Computed values

According to MACE-MPA-0 (machine-learned potential), Co2Ir (space group I4/mcm) has an E_form of 0.41 eV per atom.
According to r²SCAN, Zn12InAl6 (space group R-3m) has a density of states at the Fermi level of 0.35 per eV per atom.
According to r²SCAN+U and HSE06, HoVO3 (space group Pnma) has a static dielectric constant of 18.2.
At the HSE level, ordered In0.25Ga0.75P0.5Sb0.5 (space group P-4m2) (-1% (001) biaxial strain) shows a unit-cell edge length a of 4.138 Å, a unit-cell edge length c of 11.93 Å, a crystal density of 5.117 g/cm3, an average nearest-neighbor distance of 2.514 Å, a minimum first-shell coordination distance d_min of P of 2.433 Å and a largest P–ligand distance in the first coordination shell of 2.557 Å.
According to r²SCAN, Hf3Mn2Zn (space group P4/mmm) has a reflectance at a wavelength of 450 nm of 41 %, a reflectance at a wavelength of 550 nm of 45 %, a reflectance at a wavelength of 633 nm of 49 % and a reflectance at a wavelength of 650 nm of 49 %.
At the HSE level, Cl replacing O in Ag2CdO4 (space group I41/a) (remark: further charges may be stable) shows a (+/0) defect level above the top of the valence band of 1.67 eV and a (+/0) defect level below the bottom of the conduction band of 0.48 eV.
At the r²SCAN level, Ca2Ir2Si2B (space group C2/m) (remark: metallic, and in good metals electrons carry most of the heat) shows a B/G ratio of 1.68, a longitudinal wave speed cL of 5.08 km/s, a speed of sound (transverse waves) of 2.93 km/s, an average sound velocity of 3.25 km/s, a Debye characteristic temperature of 371 K and a minimum phonon thermal conductivity of 0.90 W m⁻¹ K⁻¹.
At the r²SCAN level, CaPt4In6 (space group P-6m2) shows a width of the photon-energy range with hyperbolic dispersion of 0.00 eV and an avg. Im ε_inter for λ from 800 to 2500 nm of 50.